{"formula": "Cu3NbSeS3", "sg": "R3m", "case": "n-type carriers", "xc": "r2SCAN with spin–orbit coupling", "Seebeck coefficient at 900 K and a carrier concentration of 1e+18 cm⁻³ [μV/K]": -750, "Seebeck coefficient at 900 K and a carrier concentration of 1e+19 cm⁻³ [μV/K]": -552, "Seebeck coefficient at 900 K and a carrier concentration of 1e+20 cm⁻³ [μV/K]": -354, "Seebeck coefficient at 900 K and a carrier concentration of 1e+21 cm⁻³ [μV/K]": -162}
{"formula": "Sb2Te5", "sg": "C2/m", "case": "holes in the valence band", "xc": "HSE06 with spin–orbit coupling", "Seebeck coefficient at 900 K and a carrier concentration of 1e+18 cm⁻³ [μV/K]": -49, "Seebeck coefficient at 900 K and a carrier concentration of 1e+19 cm⁻³ [μV/K]": 286, "Seebeck coefficient at 900 K and a carrier concentration of 1e+20 cm⁻³ [μV/K]": 197, "Seebeck coefficient at 900 K and a carrier concentration of 1e+21 cm⁻³ [μV/K]": 58}
{"formula": "Nb2Ru3Si2", "sg": "R3m", "case": "n-type carriers", "xc": "HSE06 with spin–orbit coupling", "Seebeck coefficient at 900 K and a carrier concentration of 1e+18 cm⁻³ [μV/K]": -260, "Seebeck coefficient at 900 K and a carrier concentration of 1e+19 cm⁻³ [μV/K]": -361, "Seebeck coefficient at 900 K and a carrier concentration of 1e+20 cm⁻³ [μV/K]": -196, "Seebeck coefficient at 900 K and a carrier concentration of 1e+21 cm⁻³ [μV/K]": -62}
{"formula": "YAsTe", "sg": "Pnma", "case": "holes in the valence band", "xc": "r2SCAN with spin–orbit coupling", "remark": "The undoped crystal's own electrons and holes change the coefficient by 10 μV/K or more up to 10²¹ per cm³ at 300 K, up to 10²¹ at 600 K and up to 10²¹ at 900 K, and the second set's often at heavier doping and lower temperature too. Those values, of which some even have their sign reversed, hang on the overlap, and on giving electrons and holes the same relaxation time. r2SCAN can close a real gap. HSE06 gives these bands no gap", "Seebeck coefficient at 900 K and a carrier concentration of 1e+18 cm⁻³ [μV/K]": -39, "Seebeck coefficient at 900 K and a carrier concentration of 1e+19 cm⁻³ [μV/K]": -39, "Seebeck coefficient at 900 K and a carrier concentration of 1e+20 cm⁻³ [μV/K]": -36, "Seebeck coefficient at 900 K and a carrier concentration of 1e+21 cm⁻³ [μV/K]": -9}
{"formula": "Sr4OF6", "sg": "P42/nmc", "case": "n-type carriers", "xc": "HSE06 with spin–orbit coupling", "Seebeck coefficient at 900 K and a carrier concentration of 1e+18 cm⁻³ [μV/K]": -559, "Seebeck coefficient at 900 K and a carrier concentration of 1e+19 cm⁻³ [μV/K]": -362, "Seebeck coefficient at 900 K and a carrier concentration of 1e+20 cm⁻³ [μV/K]": -176}
{"formula": "Bi4GeSe7", "sg": "P-3m1", "case": "n-type carriers", "xc": "r2SCAN with spin–orbit coupling", "remark": "The undoped crystal's own electrons and holes change the coefficient by 10 μV/K or more up to 10¹⁸ per cm³ at 300 K, up to 10¹⁹ at 600 K and up to 10¹⁹ at 900 K, and the second set's often at heavier doping and lower temperature too. Those values hang on the gap, and on giving electrons and holes the same relaxation time. r2SCAN usually makes a gap too narrow. HSE06 gives these bands a gap of 0.23 eV", "Seebeck coefficient at 900 K and a carrier concentration of 1e+19 cm⁻³ [μV/K]": -96, "Seebeck coefficient at 900 K and a carrier concentration of 1e+20 cm⁻³ [μV/K]": -121}
{"formula": "defect chalcopyrite zinc aluminum telluride", "case": "holes in the valence band", "xc": "HSE06 with spin–orbit coupling", "Seebeck coefficient at 900 K and a carrier concentration of 1e+18 cm⁻³ [μV/K]": 657, "Seebeck coefficient at 900 K and a carrier concentration of 1e+19 cm⁻³ [μV/K]": 460, "Seebeck coefficient at 900 K and a carrier concentration of 1e+20 cm⁻³ [μV/K]": 268, "Seebeck coefficient at 900 K and a carrier concentration of 1e+21 cm⁻³ [μV/K]": 109}
{"formula": "PtTi3S8", "sg": "R-3m", "case": "holes in the valence band", "xc": "r2SCAN with spin–orbit coupling", "remark": "The undoped crystal's own electrons and holes change the coefficient by 10 μV/K or more up to 10¹⁹ per cm³ at 600 K and up to 10²⁰ at 900 K, and the second set's often at heavier doping and lower temperature too. Those values hang on the gap, and on giving electrons and holes the same relaxation time. r2SCAN usually makes a gap too narrow. HSE06 gives these bands a gap of 0.74 eV", "Seebeck coefficient at 900 K and a carrier concentration of 1e+18 cm⁻³ [μV/K]": 68, "Seebeck coefficient at 900 K and a carrier concentration of 1e+19 cm⁻³ [μV/K]": 105, "Seebeck coefficient at 900 K and a carrier concentration of 1e+20 cm⁻³ [μV/K]": 229, "Seebeck coefficient at 900 K and a carrier concentration of 1e+21 cm⁻³ [μV/K]": 134}
{"formula": "ZrGeTe3Se", "sg": "Cmc21", "case": "electrons", "xc": "r2SCAN with spin–orbit coupling", "remark": "The undoped crystal's own electrons and holes change the coefficient by 10 μV/K or more up to 10¹⁸ per cm³ at 600 K and up to 10¹⁹ at 900 K, and the second set's often at heavier doping and lower temperature too. Those values hang on the gap, and on giving electrons and holes the same relaxation time. r2SCAN usually makes a gap too narrow. HSE06 gives these bands a gap of 0.84 eV", "Seebeck coefficient at 900 K and a carrier concentration of 1e+18 cm⁻³ [μV/K]": -65, "Seebeck coefficient at 900 K and a carrier concentration of 1e+19 cm⁻³ [μV/K]": -342, "Seebeck coefficient at 900 K and a carrier concentration of 1e+20 cm⁻³ [μV/K]": -265, "Seebeck coefficient at 900 K and a carrier concentration of 1e+21 cm⁻³ [μV/K]": -95}
{"formula": "HoRh3C", "sg": "Pm-3m", "case": "electrons", "xc": "DFT-HSE06", "Seebeck coefficient at 900 K and a carrier concentration of 1e+18 cm⁻³ [μV/K]": 36, "Seebeck coefficient at 900 K and a carrier concentration of 1e+19 cm⁻³ [μV/K]": 36, "Seebeck coefficient at 900 K and a carrier concentration of 1e+20 cm⁻³ [μV/K]": 28, "Seebeck coefficient at 900 K and a carrier concentration of 1e+21 cm⁻³ [μV/K]": -18}
{"formula": "TaRhGe", "sg": "Pnma", "case": "n-type carriers", "xc": "HSE06 with spin–orbit coupling", "Seebeck coefficient at 900 K and a carrier concentration of 1e+18 cm⁻³ [μV/K]": 7, "Seebeck coefficient at 900 K and a carrier concentration of 1e+19 cm⁻³ [μV/K]": 7, "Seebeck coefficient at 900 K and a carrier concentration of 1e+20 cm⁻³ [μV/K]": 4, "Seebeck coefficient at 900 K and a carrier concentration of 1e+21 cm⁻³ [μV/K]": -23}
{"formula": "Cs2Al2O(PO4)2", "sg": "P-1", "case": "holes in the valence band", "xc": "HSE06 with spin–orbit coupling", "remark": "The holes are so heavy that they may hop rather than move in bands, which the calculation assumes", "Seebeck coefficient at 900 K and a carrier concentration of 1e+18 cm⁻³ [μV/K]": 845, "Seebeck coefficient at 900 K and a carrier concentration of 1e+19 cm⁻³ [μV/K]": 647, "Seebeck coefficient at 900 K and a carrier concentration of 1e+20 cm⁻³ [μV/K]": 449, "Seebeck coefficient at 900 K and a carrier concentration of 1e+21 cm⁻³ [μV/K]": 250}